formula, space group, system, functional, remark, result
Mn2FeGe3, Cmmm, -, GGA-PBEsol, -, net magnetic moment μ 0.86 μB/atom
NiAl(110) in contact with La2SiO5(100), -, -, r2SCAN+rVV10 with HSE06 band edges, -, n-type barrier height 3.25 eV
SrCaPt4Sb4, P4mm, +4.5% biaxial strain in the (001) plane, OFR2, -, ⟨σ∥⟩ (tension positive) 3.253 GPa
Hg3ZnSTe3, R3m, applied [11-20]–[0001] shear of +5.4%, GW (G0W0 from r2SCAN), doubtful: the cell may not be fully relaxed, theoretical bandgap 0.38 eV
Y2MgS3, I4/mmm, -, r²SCAN, -, DOS at EF 0.25 per eV per atom
La3ScSb2, Immm, -, r2SCAN+rVV10, -, enthalpy of formation -1.01 eV atom⁻¹
TaNbSb4, Cm, -, r²SCAN, -, DOS at the Fermi level (SOC included) 0.12 per eV per atom
FrAs4O6At, P6/mmm, -, HSE06, -, theoretical bandgap 3.20 eV
Ta2FeSi2, P4/mbm, -, PBEsol+DMFT, -, largest paramagnetic-state d-shell local moment at long times 0.120 μB; largest equal-time local magnetic moment of any d shell 1.693 μB; quasiparticle mass enhancement 1.104
Mn2C, P-31m, -, r²SCAN, -, d(log moment)/d(log volume) 1.10; bulk modulus under hydrostatic loading 167 GPa
Cs2ZrW3O12, C2, -, r²SCAN, -, valence-band separation Ev1 − Ev2 0.01 eV
ZrSnF6, Cmme, tin-119 Mössbauer spectra, r2SCAN+rVV10, -, Sn IS vs. CaSnO3 or SnO2 4.28 mm/s; ΔEQ(Sn) 0.60 mm/s; principal component of the electric field gradient at the tin site -6.97 ×10²¹ V/m²; quadrupole asymmetry parameter for tin 0.44
tetragonal BaMoO4, -, hole transport, r2SCAN + spin-orbit coupling, -, peak relaxation-time-normalized power factor at 300 K 20 ×10¹⁰ W/(m K² s); peak relaxation-time-normalized power factor at 600 K 23 ×10¹⁰ W/(m K² s); peak relaxation-time-normalized power factor at 900 K 22 ×10¹⁰ W/(m K² s)
Y3IrPd2, Cmmm, -, r²SCAN, -, shortest Y–Ir distance 2.96 Å; shortest Y–Pd distance 2.98 Å
CaLaPH2, Cmcm, -, r2SCAN + spin-orbit coupling, -, spin-splitting energy ΔE (VB) 0.00 meV; k-linear spin-splitting coefficient of the valence band 0.00 eV Å; magnitude of the conduction-band spin splitting 0.00 meV; conduction-band spin-splitting coefficient α 0.00 eV Å
RhSn on top of 3C-SiC(110), -, -, r²SCAN, -, interfacial energy σ 1.46 J/m²
Fm-3m SrS(100) on Fm-3m CaO(100), -, -, r2SCAN+rVV10 with HSE06 band edges, -, hole barrier from SrS into CaO 0.524 eV; electron barrier from CaO into SrS -1.37 eV
Cu2MnIn, Fm-3m, -, r²SCAN, -, imaginary part of the interband dielectric function at 0.5 eV 15; imaginary part of the interband dielectric function at 0.75 eV 7.9; imaginary part of the interband dielectric function at 1 eV 6.0; imaginary part of the interband dielectric function at 1.25 eV 7.9; imaginary part of the interband dielectric function at 1.5 eV 22; imaginary part of the interband dielectric function at 2 eV 5.6
LaNiGa, Pnma, -, r²SCAN, -, theoretical bandgap 0.00 eV
In5Se5Br, P21/m, spin-unpolarized, r2SCAN+rVV10, -, enthalpy of formation -0.69 eV atom⁻¹
NaMnIBr2, P21/m, -, r2SCAN+U+rVV10, -, enthalpy of formation -1.31 eV atom⁻¹
"amorphous Te-Sb-Ge (34 at.% Sb and 29 at.% Ge, balance Te)", -, -, r2SCAN+rVV10, a learned potential made the glass; this method failed its lab check; its conductivities tend to be low, vibrational thermal conductivity at 600 K in the Allen–Feldman model 0.159 W/m-K
CdSeO3, Pnma, -, r²SCAN, -, elastic constant C11 120 GPa; elastic constant C12 49.6 GPa; elastic constant C13 68.5 GPa; elastic constant C22 113 GPa; elastic constant C23 82.6 GPa; elastic constant C33 146 GPa
Na2AuBi, Cmcm, -, WC, -, mean atomic volume 26.2 Å³ per atom